First-principles data

## F$_8$Hg$_3$O$_2$Ta$_2$ in P1, triclinic
r2SCAN+rVV10 with independent particles and HSE06's gap, at 589 nm results
refractive-index anisotropy Δn at 589 nm (when below the direct energy gap): 1.728
n at 589 nm (for ħω < direct E$_g$): 2.56